Simulation summary

PBEsol, at the ground state's structure gives La3YO6 [R-3] an estimated depth of Ce³⁺'s 5d level below the conduction band of -0.11 eV.